{"formula": "Ag2ZnI4", "sg": "Pmn21", "xc": "DFT (r2SCAN)", "volume of the unit cell (Z = 2) [Å³]": 512.5, "volume per atom [Å³]": 36.61}